With vdW-DF2, we obtain for Rb2SiH6 [Fm-3m] (-3% biaxial strain in the (111) plane) an orientationally averaged effective hole mass (harmonic average) of 1.447 m₀.
With r2SCAN+D3(BJ), we obtain for NaLi5Br2I4 [Cmmm] an orientationally averaged effective hole mass (harmonic average) of 0.960 m₀.
With PBEsol+D3, we obtain for CdIn4P4S [R3m] (-1% biaxial strain in the (0001) plane) an orientationally averaged effective hole mass (harmonic average) of 0.160 m₀.
Calculations on cubic CsKTa<sub>2</sub>O<sub>6</sub> [Fm-3m] with BLYP (remark: doubtful) yield an orientationally averaged effective hole mass (harmonic average) of 1.433 m₀.
Calculations on triclinic C<sub>14</sub>H<sub>8</sub>Hg<sub>2</sub>I<sub>4</sub>S<sub>6</sub> [P-1] (+2.25% biaxial strain in the (001) plane) with r2SCAN+D3(BJ) (remark: doubtful) yield an orientationally averaged effective hole mass (harmonic average) of 2.113 m₀.
With r2SCAN, we obtain for Mg2Hg3Te5 [I-4m2] (+1.6% biaxial strain in the (001) plane) an orientationally averaged effective hole mass (harmonic average) of 0.178 m₀, a strain energy E<sub>s</sub> of 2.056 meV per atom and an average in-plane stress (tensile positive) of 0.586 GPa.
With HSE06, we obtain for monoclinic Ag<sub>2</sub>ScAlO<sub>4</sub> [P2/m] (1 + 1 superlattice) an orientationally averaged effective hole mass (harmonic average) of 0.857 m₀.
With mTASK, we obtain for Sr₂AuN [R3m, rhombohedral] (remark: doubtful) an orientationally averaged effective hole mass (harmonic average) of 3.373 m₀.
With r2SCAN, we obtain for Al₃GaInSb₅ [R3m] an orientationally averaged effective hole mass (harmonic average) of 0.146 m₀.
With LDA, we obtain for orthorhombic BPH<sub>5</sub>Br [Cmc2<sub>1</sub>] (remark: doubtful) an orientationally averaged effective hole mass (harmonic average) of 2.981 m₀.
Calculations on orthorhombic CO<sub>2</sub> [Pbcn] (at 4 GPa) with r2SCAN+D3(BJ) (remark: doubtful) yield an orientationally averaged effective hole mass (harmonic average) of 2.219 m₀.
Calculations on tetragonal Li<sub>2</sub>HgSiSe<sub>4</sub> [I-42m] with WC yield an orientationally averaged effective hole mass (harmonic average) of 1.259 m₀, an arithmetic mean of the Voigt and Reuss shear moduli of 11.87 GPa, an E<sub>Hill</sub> of 32.27 GPa, a C11 of 56.22 GPa and a C12 of 41.78 GPa.